Calculated properties

Formula; Symmetry; Theory; Remark; Result
hexagonal titanium zinc indium nitride Ti₄ZnInN₂; P6̄m2; SOGGA; -; density of states within about 0.2 eV of the Fermi energy 0.467 states/eV per atom
orthorhombic strontium calcium magnesium phosphide SrCaMgP₂; Cmc2₁; r2SCAN and r2SCAN+rVV10; signs depend on the cell's orientation; "linear EO (Pockels) coefficient r23 -2.10 pm/V; linear EO (Pockels) coefficient r33 1.81 pm/V; linear EO (Pockels) coefficient r42 -1.37 pm/V; linear EO (Pockels) coefficient r13 -0.62 pm/V; linear EO (Pockels) coefficient r51 0.47 pm/V"